Calculated properties

When CsKH2S2 [Pm] is calculated with r2SCAN, the cell volume V is 166.4 Å³, the number of formula units Z is 1 and the volume per atom is 27.73 Å³.
We ran r2SCAN on Al₁₀CeFe₂ [Cmcm] and found that its unit cell volume (52 atoms) is 811.2 Å³.
When Li3P11 [Cm] is calculated with r2SCAN+rVV10, the unit-cell volume is 570.1 Å³ and the number of formula units Z is 2.
When Cu₅MoNb₆ [Immm] is calculated with PBEsol, the unit-cell volume is 360.4 Å³, the number of formula units Z is 2 and the volume per atom is 15.02 Å³.
We ran r2SCAN on K₂O₆TiU [C2/m] and found that its unit cell volume (40 atoms) is 550.0 Å³.
When RhSiU [Pnma] is calculated with r2SCAN, the conventional cell volume (12 atoms) is 216.7 Å³.
We ran r2SCAN on Cu₃PS₄ [P4̄3m] and found that its unit cell volume is 137.4 Å³, its number of atoms in the cell is 8 and its volume per atom is 17.17 Å³.
When ordered AlP₀.₂₅As₀.₇₅ [R3m] is calculated with PBEsol, the unit cell volume (hexagonal axes, 24 atoms) is 534.7 Å³ and the volume per atom is 22.28 Å³.
We ran rVV10 on cubic Cl₂Sr and found that its unit-cell volume is 340.6 Å³, its number of formula units Z is 4 and its volume per atom is 28.38 Å³.
When Mo₃Pt [P6₃/mmc] is calculated with r2SCAN, the unit cell volume (8 atoms) is 124.3 Å³ and the volume per atom is 15.54 Å³.
When Ca₂Sb [I4/mmm] is calculated with PBEsol, the unit cell volume (12 atoms) is 365.9 Å³ and the volume per atom is 30.49 Å³.
We ran r2SCAN on ScAlGe2 [I4/mmm] and found that its conventional cell volume is 282.9 Å³ and its number of formula units Z is 4.
We ran r2SCAN on CN₂Y₆ [C2/m] and found that its volume of the conventional unit cell (18 atoms) is 388.4 Å³ and its volume per atom is 21.58 Å³.
When MoNb₂TaW₂ [Cmmm] is calculated with GAM, the unit cell volume (12 atoms) is 202.5 Å³.
We ran r2SCAN on FeSi₃₁ [I4̄3m] and found that its unit cell volume (Z = 2) is 1279 Å³ and its volume per atom is 19.98 Å³.
We ran r2SCAN on BaCu₂Se₄Si [I222] and found that its unit cell volume (Z = 2) is 408.3 Å³.
When Pb₂Se₃Sn [P3̄m1] is calculated with r2SCAN, the volume of the conventional unit cell is 172.5 Å³ and the number of formula units Z is 1.
We ran SevenNet-l3i5 (machine-learned potential) on Al₂C₂NbTi₃ [P6̄m2] and found that its cell volume (Z = 2) is 227.1 Å³.
We ran r2SCAN on 1T-CCl₂Sc₂ and found that its cell volume V (Z = 1) is 93.70 Å³.
When La₃O₁₄Ta₂Y₃ [C2] is calculated with MACE-MPA-0 (machine-learned potential), the cell volume V is 642.2 Å³ and the number of formula units Z is 2.
When CuPbSc [P6₃mc] is calculated with PBEsol, the volume of the conventional unit cell is 117.0 Å³ and the number of atoms in the cell is 6.
When Br₂Na₂OTl₂ [I4/mmm] is calculated with r2SCAN+rVV10, the volume of the conventional unit cell (Z = 2) is 363.9 Å³ and the volume per atom is 25.99 Å³.
We ran PBEsol on BaNb₄O₁₂Sr [P2/m] and found that its unit cell volume is 241.5 Å³, its number of atoms in the cell is 18 and its volume per atom is 13.42 Å³.
We ran PBE on GdNiZn [P6̄2m] and found that its unit cell volume is 165.2 Å³ and its number of formula units Z is 3.